Calculated properties

DFT-r2SCAN gives Ag2 Ca1 Cd9 (I41/amd, No. 141) a unit cell volume (Z = 4) of 1051 Å³. r2SCAN+rVV10 predicts that C15H10Cl2N4O2 (P-1, No. 2) has a cell volume V (Z = 2) of 714.8 Å³. DFT-PBEsol gives Hg6 Se1 Te5 (P3m1, No. 156) a unit cell volume of 403.7 Å³, a number of formula units Z of 1 and a volume per atom of 33.65 Å³. DFT-HSE06 predicts that Pb9 S21 Sb8 (C2/c, No. 15) has a unit cell volume of 4140 Å³ and a number of atoms in the cell of 152. DFT-r2SCAN gives Ge1 Rh6 V1 (P4/mmm, No. 123) a unit cell volume (Z = 1) of 109.0 Å³. DFT-r2SCAN gives Sc3Mg2Os (Cmmm) a cell volume of 499.2 Å³, a number of formula units Z of 4 and a volume per atom of 20.80 Å³. BEEF-vdW gives Al1 Cu1 Ir1 Nb1 (P4/nmm, No. 129) a unit cell volume of 117.6 Å³ and a number of formula units Z of 2. DFT-r2SCAN predicts that NaLi2LaAs2 (P-3m1) has a unit cell volume (6 atoms) of 123.6 Å³ and a volume per atom of 20.60 Å³. HSEsol predicts that RbNaAl2Te4 (P4/mcc) has a unit cell volume of 487.8 Å³ and a number of formula units Z of 2. DFT (LDA) gives Ce1 Pd1 Sb1 (P63/mmc, No. 194) a volume of the unit cell (Z = 2) of 136.5 Å³. DFT-r2SCAN gives A15-type V3Ge a cell volume V of 107.0 Å³ and a number of atoms in the cell of 8. DFT (LDA) predicts that Ga4AsP3 (P-43m) has a unit-cell volume of 164.8 Å³, a number of atoms in the cell of 8 and a volume per atom of 20.61 Å³. PET-MAD-S 1.6 (machine-learned potential) gives PdNiGe2 (P21/m) a volume of the conventional unit cell of 118.2 Å³ and a number of atoms in the cell of 8. r2SCAN+U gives Co2 Ni4 O11 U2 (I4/mmm, No. 139) a volume of the unit cell of 472.0 Å³ and a number of formula units Z of 2. DFT-r2SCAN predicts that Mg1 Pb3 S2 Se1 Te1 (I4mm, No. 107) has a unit cell volume of 901.3 Å³, a number of formula units Z of 4 and a volume per atom of 28.17 Å³. DFT-r2SCAN gives Au3 Ni4 Pt6 V1 (P4/mmm, No. 123) a unit cell volume of 200.6 Å³ and a number of formula units Z of 1. DFT-r2SCAN gives antifluorite Na2S a unit-cell volume (12 atoms) of 275.9 Å³. HSEsol predicts that GdRh2 (Fd-3m) has a volume of the unit cell of 411.4 Å³ and a number of formula units Z of 8. DFT-PBEsol predicts that 4H-SiC has a unit-cell volume (Z = 4) of 82.67 Å³. GFN1-xTB (tight binding) gives Mo1 Nb7 (I4/mmm, No. 139) a unit cell volume (16 atoms) of 297.2 Å³. r2SCAN+rVV10 predicts that Al2 Ga1 In3 P6 (Cm, No. 8) has a cell volume of 546.3 Å³ and a number of atoms in the cell of 24. DFT-r2SCAN gives CmNiSnH2 (P63/mmc, No. 194) a unit-cell volume (10 atoms) of 136.8 Å³. optB88-vdW gives Ge1 Mg1 N4 Pb2 (Ama2, No. 40) a unit cell volume (Z = 4) of 523.3 Å³. DFT-r2SCAN gives WTeO6 (R-3) a unit cell volume (hexagonal axes, 24 atoms) of 291.8 Å³ and a volume per atom of 12.16 Å³. DFT-r2SCAN gives Al2 Au1 Pd4 Y1 (I4/mmm, No. 139) a conventional cell volume of 257.0 Å³ and a number of formula units Z of 2. DFT-PBEsol gives Be1 Cd1 Se1 Te1 (Pmm2, No. 25) a unit cell volume (Z = 1) of 99.30 Å³. r2SCAN+rVV10 predicts that Ga1 In5 P4 Sb2 (P3m1, No. 156) has a unit cell volume (Z = 1) of 329.2 Å³. DFT-r2SCAN predicts that Cd2 Hg2 Mg1 Te6 Zn1 (C2, No. 5) has a cell volume (24 atoms) of 813.4 Å³. r2SCAN+rVV10 gives Cd2 Cu2 Ge1 S10 Zn5 (Pmm2, No. 25) a volume of the conventional unit cell of 399.8 Å³ and a number of atoms in the cell of 20. DFT-r2SCAN gives Ti6In2O (Fm-3m) a cell volume V (36 atoms) of 580.0 Å³ and a volume per atom of 16.11 Å³. DFT (LDA) gives chalcopyrite LiGaTe2 (I-42d, No. 122) a conventional cell volume of 451.0 Å³ and a number of formula units Z of 4. DFT-r2SCAN predicts that Ag2 Zn7 (Cmcm, No. 63) has a unit-cell volume of 529.6 Å³ and a number of formula units Z of 4.